DFT-r2SCAN predicts that orthorhombic intermetallic Sc5Ni2In4 (Pbam) has a unit cell volume (Z = 2) of 434.5 Å³ and a volume per atom of 19.75 Å³.
SevenNet-l3i5 (machine-learned potential) predicts that hexagonal intermetallic Ce2In (P63/mmc) has a unit cell volume of 176.3 Å³ and a number of formula units Z of 2.
PET-MAD-S 1.6 (machine-learned potential) gives tetragonal ordered Al0.5In0.5 (P4/mmm) (remark: doubtful: it relaxed to a cell whose proportions differ from the given one's by over 8%) a unit cell volume of 41.58 Å³ and a number of atoms in the cell of 2.
DFT-r2SCAN predicts that rhombohedral cadmium germanide (CdGe2) (R-3m) has a unit cell volume (hexagonal axes, 9 atoms) of 201.2 Å³.
rigid-ion Morse (force field) gives tetragonal strontium zirconium titanium oxide (Sr2ZrTiO6) (I4/m) a unit cell volume of 262.0 Å³ and a number of formula units Z of 2.
PET-MAD-S 1.6 (machine-learned potential) predicts that trigonal K2Mg2PSb (P3m1) has a unit cell volume of 209.0 Å³, a number of formula units Z of 1 and a volume per atom of 34.83 Å³.
DFT-r2SCAN gives tetragonal scandium neptunium oxide (Sc2NpO6) (P42/mnm) a unit cell volume (18 atoms) of 229.5 Å³ and a volume per atom of 12.75 Å³.
N12 gives monoclinic lithium yttrium lutetium arsenide (Li6YLuAs4) (C2/m) a unit cell volume of 394.8 Å³, a number of formula units Z of 2 and a volume per atom of 16.45 Å³.
r²SCAN+U predicts that tetragonal potassium chromium fluoride (KCr2F6) (I-4m2) has a unit cell volume (Z = 2) of 256.7 Å³.
vdW-DF3-opt2 gives rhombohedral GeIn2S2Te2 (R3m) a unit cell volume (hexagonal axes, 21 atoms) of 536.7 Å³.
DFT-r2SCAN gives monoclinic Lu3ScH4O4Se4 (Cm) a unit cell volume (32 atoms) of 496.8 Å³.
DFT-PBEsol predicts that hexagonal strontium hafnium oxide (SrHfO3) (P63/mmc) has a unit cell volume of 428.3 Å³ and a number of atoms in the cell of 30.